DFT results

- Li4CoSn2S7 (space group C2): GGA-PBEsol cell volume V 585.3 Å³, number of atoms in the cell 28
- α-VIr (space group No. 65): r2SCAN meta-GGA cell volume V 108.7 Å³, number of atoms in the cell 8, volume per atom 13.59 Å³
- NiGa (space group No. 63): HSE06 hybrid DFT cell volume V 100.7 Å³, number of atoms in the cell 8
- CsHgInCl6 (space group No. 149): PET-OMat-S (machine-learned potential) cell volume V 322.4 Å³, number of formula units Z 1
- OsS2Br12 (space group No. 12): r2SCAN+rVV10 cell volume V (Z = 2) 931.0 Å³
- NiPdCl4 (space group No. 10): r2SCAN+U cell volume V (6 atoms) 133.4 Å³
- Pt2Zn (space group No. 227): r2SCAN+SOC cell volume V 400.2 Å³, number of formula units Z 8
- SnGeS2 (space group P1): rev-vdW-DF2 cell volume V 364.4 Å³, number of atoms in the cell 16